## Ag3S8TiY3 in #166
DFT (r2SCAN) results
effective hole mass parallel to the ab plane: 0.76 mₑ
m_h* (∥ c): 0.61 mₑ

## AlMgNi2 in #123
SCAN results
cell volume per atom: 13 Å3/atom

## Cl8FeTl5 in #216
r²SCAN+U+rVV10 results
Tl 6s orbital occupancy per atom: 1.9
mean energy of the filled thallium 6s states measured from the valence band edge: -3.06 eV
Tl 6p orbital occupancy per atom: 0.8
Fe 3d orbital occupancy per atom: 5.8
mean energy of the filled iron 3d states measured from the valence band edge: -6.26 eV
Cl 3p orbital occupancy per atom: 5.5

## PdSrTl in #189
hybrid DFT (HSE06) results
G_Hill: 21.32 GPa
VRH Young's modulus: 55.93 GPa
second-order elastic constant C11: 73.33 GPa
second-order elastic constant C12: 37.42 GPa
second-order elastic constant C13: 39.46 GPa
second-order elastic constant C33: 66.95 GPa

## Al9Mg2Rh3 in #15
DFT (r2SCAN) results
Rh 4d contribution to N(E_F) in states per eV per Rh atom: 0.29
Al 3p contribution to N(E_F) in states per eV per Al atom: 0.30

## C4H12Cl4FeN in #28
hybrid DFT (HSE06) results
calculated E_gap: 3.8 eV

## CuLi2P in #194
DFT (r2SCAN) results
EFG asymmetry parameter η at the P site: 0.00

## Co2In3Sc3 in #189
DFT (r2SCAN) results
In 5p orbital occupancy per atom: 2.4
occupied In 5p band centre relative to E_F: -2.69 eV

## B3Mn2 in #63
r²SCAN+DMFT at 600 K with a fixed double counting, paramagnetic results
band gap of the paramagnetic state from DMFT: 0.0 eV
largest DMFT instantaneous local moment m_inst along the spin quantisation axis: 2.30 μB
largest dynamically screened local magnetic moment along a single axis in the paramagnetic phase (DMFT): 1.39 μB

## FSbSe2Sr in #129
r²SCAN+rVV10 results
reflectance at 450 nm: 48 %
reflectance at 550 nm: 49 %
reflectance at 633 nm: 46 %
reflectance at 650 nm: 46 %

## CdHgMn2S3Se in #6
SCAN0 results
remark: not the ground state
maximum local spin moment: 4.553 μB

## C8LaTa8 in #65
DFT (r2SCAN) results
density: 11.70 g/cm3
formation energy ΔE_cp relative to the most competing phases: 141 meV/atom
E_coh: 8.08 eV/atom
DOS at E_F: 0.44 per eV per atom